Computed values

Calculations on Ca3TeO6 (space group R-3) with DFT (r2SCAN) yield a strain at ultimate tensile strength (UTS) of 20 % and an ideal tensile strength in the [001] direction of 17.4 GPa.

With r²SCAN+U, we obtain for NiCr₂GeO₆ (space group Pnma) a strain at ultimate tensile strength (UTS) of 24 % and an ideal tensile strength in the [001] direction of 30.5 GPa.

Calculations on Fe5Ni2 (space group I4/mmm) with DFT (r2SCAN) yield a strain at ultimate tensile strength (UTS) of 10 % and an ideal tensile strength in the [001] direction of 4.90 GPa.